Calculated properties

formula	space group	method	mean hole mass within the layers in r2SCAN [mₑ]
CuTe2I	P1	derived from a calculation of effective masses (r2SCAN on HSE06+D3's structure, without spin-orbit coupling)	0.79
SSn	C2/m	derived from a calculation of effective masses (r2SCAN on HSE06+D3's structure, without spin-orbit coupling)	0.21
BrHf$_2$IN$_2$	Pmm2	derived from a calculation of effective masses (r2SCAN on HSE06+D3's structure, without spin-orbit coupling)	0.35